Task: estimate the r2SCAN+rVV10 result for Fm3̄m CaO (100)/Pmc2₁ ScAlN₂ (010) [wurtzite (10-10)].
Answer: ideal work of separation 1.35 J/m2, shortest interfacial contact distance 2.19 angstrom and interface dipole Δ -0.929 eV

Task: estimate the r2SCAN+rVV10 result for P3₁21 Te (101̄0)/Pnma CaMnO₃ (001).
Answer: ideal work of separation 0.39 J/m2, shortest interfacial contact distance 2.51 angstrom and interface dipole Δ -0.33 eV

Task: estimate the r2SCAN+rVV10 result for R3̄m NaHF₂ (112̄0)/P6₃mc InN (101̄0).
Answer: ideal work of separation 0.66 J/m2, shortest interfacial contact distance 2.20 angstrom and interface dipole Δ -1.22 eV

Task: estimate the r2SCAN+rVV10 result for I4₁md TaAs (103)/P6/mmm NbB₂ (101̄1).
Answer: ideal work of separation 1.84 J/m2, shortest interfacial contact distance 2.05 angstrom and contact potential difference 0.465 eV

Task: estimate the r2SCAN+rVV10 result for the TiN (001)–ZrO₂ (1̄11) (baddeleyite type) interface (remark: this method failed a lab check: a work of adhesion's change between two substrates).
Answer: ideal work of separation 1.52 J/m2, work of adhesion (capped at twice the metal surface energy) 1.52 J/m2 and contact angle (CA) 98.3 °

Q: What does r2SCAN+rVV10 give for Fm3̄m Pd (100)/Fd3̄m LaPt₂ (100), lattice match 2?
A: The ideal work of separation is 3.70 J/m2, the shortest interfacial contact distance is 2.74 angstrom and the contact potential difference is 1.19 eV.

Q: What does r2SCAN+rVV10 give for P6₃/mmc MoTe₂ (0001)/Fm3̄m ZrO₂ (111)?
A: The ideal work of separation is 0.50 J/m2, the shortest interfacial contact distance is 3.43 angstrom and the interface dipole Δ is -0.49 eV.

Q: What does r2SCAN+rVV10 give for P6/mmm YSi₂ (101̄0)/I4̄2d AgGaS₂ (110), lattice match 3 (remark: this method failed a lab check: work of separation)?
A: The ideal work of separation is 0.866 J/m2.

Q: What does r2SCAN+rVV10 give for Pm3̄m PrCd (100)/Pnma NiGe (001)?
A: The ideal work of separation is 3.06 J/m2, the shortest interfacial contact distance is 2.83 angstrom and the contact potential difference is -1.75 eV.

Task: estimate the r2SCAN+rVV10 result for Fd3̄m LaRu₂ (111)/R3̄c Al₂O₃ (0001) (remark: this method failed a lab check: work of separation).
Answer: ideal work of separation 1.97 J/m2

Q: What does r2SCAN+rVV10 give for I4₁/a CaZnF₄ (112)/Fm3̄m GeTe (111)?
A: The ideal work of separation is 0.333 J/m2, the shortest interfacial contact distance is 2.42 angstrom and the interface dipole Δ is 0.579 eV.

Task: estimate the r2SCAN+rVV10 result for Fm3̄m Pt (100)/Pm3̄m HoMg (100).
Answer: ideal work of separation 5.20 J/m2, shortest interfacial contact distance 2.51 angstrom and contact potential difference 2.79 eV

Q: What does r2SCAN+rVV10 give for F4̄3m ZnSe (110)/P2₁/c TlAsS₂ (001)?
A: The ideal work of separation is 0.267 J/m2, the shortest interfacial contact distance is 2.37 angstrom and the interface dipole Δ is 0.689 eV.

Task: estimate the r2SCAN+rVV10 result for P4̄m2 Ga₂AsP (100) [zincblende (110)]/I4̄2m Cu₂WS₄ (001), lattice match 2.
Answer: ideal work of separation 0.297 J/m2, shortest interfacial contact distance 2.82 angstrom and interface dipole Δ 0.442 eV

Task: estimate the r2SCAN+rVV10 result for P2₁3 RhSi (100)/P6₃/m Nb₃Se₄ (101̄0).
Answer: ideal work of separation 1.54 J/m2, shortest interfacial contact distance 2.50 angstrom and contact potential difference 0.97 eV

Q: What does r2SCAN+rVV10 give for the Bi (0001)–Ta-terminated aluminium diboride-type TaB₂ (0001) interface?
A: The ideal work of separation is 1.70 J/m2, the work of adhesion (capped at twice the metal surface energy) is 0.62 J/m2, the contact angle (CA) is 0 ° and the interface distance d_int is 2.46 angstrom.